Calculated properties

With hybrid DFT (HSE06), we obtain for TaVSn2 (#44) a unit cell volume (Z = 6) of 512.6 Å³ and a volume per atom of 21.36 Å³.
Calculations on BiRuO3 (#161) with SevenNet-0 (machine-learned potential) (remark: doubtful: it relaxed to a cell whose proportions differ from the given one's by over 8%) yield a unit cell volume (hexagonal axes, Z = 6) of 392.5 Å³.
Calculations on Th2ReOs7B8 (#1) with DFT (r2SCAN) yield a unit cell volume (Z = 1) of 231.5 Å³.
Calculations on TmPt3 (Pm-3m) with MS2 yield a unit cell volume of 65.00 Å³, a number of formula units Z of 1 and a volume per atom of 16.25 Å³.
With r2SCAN+rVV10, we obtain for Sc3SiN (P4/mbm) a unit cell volume (Z = 2) of 161.8 Å³.
Calculations on SrTiV2O8 (C2/m) with DFT (r2SCAN) yield a unit cell volume (24 atoms) of 345.9 Å³.
Calculations on LiSr2BiO (#123) with DFT-PBEsol yield a unit cell volume of 116.9 Å³ and a number of formula units Z of 1.
Calculations on InScZnO4 (#160) with SevenNet-l3i5 (machine-learned potential) yield a unit cell volume (hexagonal axes, Z = 3) of 274.9 Å³ and a volume per atom of 13.09 Å³.